First-principles data

compound, space group, theory, result, experiment
hexagonal close-packed Os, -, PBE, density 22.13 g/cm³; cohesive energy 8.41 eV/atom; states at Fermi level 0.62 per eV per atom, "density 22.5 g/cm³ (at STP), cohesive energy 788.3 kJ/mol, or 8.17 eV per atom (enthalpy of atomisation)"
Ta3B2As2, P-6m2, PBE, density 12.30 g/cm³; energy above competing phases 93 meV/atom; cohesive energy 6.70 eV/atom; states at Fermi level 0.30 per eV per atom, -
SnCsF3, Pm-3m, r2SCAN+rVV10, density 4.93 g/cm³; energy above competing phases 140 meV/atom; cohesive energy 4.01 eV/atom, -
Pt2Cs3Ge2Cl, Pmmn, r2SCAN+rVV10, density 5.78 g/cm³; cohesive energy 3.87 eV/atom; states at Fermi level 0.115 per eV per atom, -
Li3BN2, C2/m, r2SCAN+rVV10, density 1.81 g/cm³; energy above competing phases 18 meV/atom; cohesive energy 4.42 eV/atom, "Li3BN2 (α, tetragonal, P42212): density 1.747 g/cm³ (calculated from X-ray cell)"
LuSbO4, Cmmm, PBE, density 7.52 g/cm³; energy above competing phases 45 meV/atom; cohesive energy 5.49 eV/atom, -
Sn2Ir2NbZr, R3m, r2SCAN, density 10.80 g/cm³; energy above competing phases 15 meV/atom; cohesive energy 6.21 eV/atom; states at Fermi level 1.11 per eV per atom, -
PdLiH, P4/mmm, PBEsol, density 6.50 g/cm³; states at Fermi level 0.18 per eV per atom, -
BaSi, Cmcm, PBE, density 4.35 g/cm³; cohesive energy 3.67 eV/atom; states at Fermi level 0.32 per eV per atom, density 4.433 g/cm³ (X-ray)
SrPtSb-type PtBaAs, -, r2SCAN+rVV10, density 8.79 g/cm³; energy above competing phases 23 meV/atom; cohesive energy 4.93 eV/atom; states at Fermi level 0.55 per eV per atom, -
Fe2Gd2SrO7, I4/mmm, r2SCAN+U, density 6.77 g/cm³; energy above competing phases 31 meV/atom, -
MgCuGe, P4/nmm, r2SCAN+rVV10, density 5.50 g/cm³; energy above competing phases 2 meV/atom; cohesive energy 3.53 eV/atom; states at Fermi level 0.27 per eV per atom, -